Within DFT (r2SCAN), BiBa<sub>3</sub>N [#194] is found to have a net magnetization of 0.00 μB per atom.
Mn<sub>3</sub>GeP<sub>4</sub> [#8] was studied in DFT (r2SCAN), where its net magnetization equals 0.00 μB per atom.